Compound  Space group  Case  Theory  Zero-frequency IPA refractive index n(0)  Long-wavelength birefringence in the independent-particle approximation  measured
TlNbWO6  Ima2, #46  gap: HSE06, wavelength: 589, thickness: 500  r²SCAN with independent particles and HSE06's gap, at long wavelengths  2.20  0.123  -
AcCl3  P63/m, #176  gap: HSE06, wavelength: 589, thickness: 500  r²SCAN with independent particles and HSE06's gap, at long wavelengths  1.82  0.030  -
CaC4O4  C2/m, #12  gap: HSE06, wavelength: 589, thickness: 500  r²SCAN with independent particles and HSE06's gap, at long wavelengths  1.81  0.500  -
minium (Pb3O4)  -  gap: HSE06, wavelength: 589, thickness: 500  r²SCAN with independent particles and HSE06's gap, at long wavelengths  2.26  0.009  refractive index = 2.42 (at 589 nm), size of the birefringence = 0.01 (tetragonal, at 589 nm)